DFT results

Compound; Symmetry; Functional; Volume of the conventional unit cell [Å³]; Number of formula units Z; Volume per atom [Å³]
Ruddlesden–Popper Sr3V2O7; I4/mmm; r2SCAN+U; 302.4; 2; 12.60